Simulation summary

The (110) surface of BaTiSb2 [I-42d] was studied in the study of adsorption in HSE06 (starting from r2SCAN's structures) (remark: at this coverage), where its adsorption energy of H by HSE06 equals -0.48 eV.
Within the study of adsorption in HSE06 (starting from r2SCAN+rVV10's structures), a (100)-oriented Nd₂NCl₃ surface [Pbcn, orthorhombic] is found to have an adsorption energy of H by HSE06 of 2.05 eV.
Within the study of adsorption in HSE06 (starting from r2SCAN's structures), a (21̄1)-oriented Sc₆HfNb₅O₂₄ surface [P1̄, triclinic] is found to have an adsorption energy of H by HSE06 of -3.01 eV.